* Mg3Zr2Ga3 (space group Pmmm, orthorhombic): r2SCAN ħω_p 4.27 eV, root mean square (RMS) electron velocity on the Fermi surface 6.35 ×10⁵ m/s, ρλ 18.7 ×10⁻¹⁶ Ω m², lowest Drude plasma frequency 3.60 eV, maximum plasma energy ħω_p 4.82 eV, ρ × λ (best axis) 15.9 ×10⁻¹⁶ Ω m²